r²SCAN+U run on Ra2HoCu2CoO7 (Pmmm, no. 47) (remark: 4f levels left out) finished: formation energy relative to the convex hull = 32 meV/atom, density = 8.38 g/cm3, total moment (4f moments not included) = 0.00 μB per formula unit
r²SCAN+rVV10 run on Mg(SCN)2·4H2O (P2_1/c, no. 14) finished: formation energy relative to the convex hull = 115 meV/atom, crystal binding energy relative to isolated atoms = 4.15 eV per atom, density = 1.56 g/cm3
r²SCAN run on TlLa2ScO6 (P2_1/c, no. 14) finished: formation energy relative to the convex hull = 26 meV/atom, crystal binding energy relative to isolated atoms = 6.13 eV per atom, density = 7.27 g/cm3, E_form (SOC) = -3.016 eV per atom
r²SCAN run on VFeCoBe (F-43m, no. 216) finished: formation energy relative to the convex hull = 41 meV/atom, crystal binding energy relative to isolated atoms = 4.65 eV per atom, density = 7.23 g/cm3
r²SCAN+rVV10 run on K2Zn2MnTe4 (C2/m) finished: formation energy relative to the convex hull = 41 meV/atom, crystal binding energy relative to isolated atoms = 2.87 eV per atom, density = 4.79 g/cm3, E_form (SOC) = -0.786 eV per atom
r²SCAN+rVV10 run on RbTl2AsBr6 (R-3, no. 148) finished: formation energy relative to the convex hull = 69 meV/atom, crystal binding energy relative to isolated atoms = 2.68 eV per atom, density = 4.88 g/cm3, E_form (SOC) = -0.894 eV per atom
r²SCAN+U run on NiCr5O9 (P-3) finished: formation energy relative to the convex hull = 20 meV/atom, density = 5.29 g/cm3
r²SCAN run on Ba3PbZr2O9 (P-3m1) finished: formation energy relative to the convex hull = 0.0 meV/atom, crystal binding energy relative to isolated atoms = 6.10 eV per atom, density = 6.92 g/cm3, E_form (SOC) = -3.025 eV per atom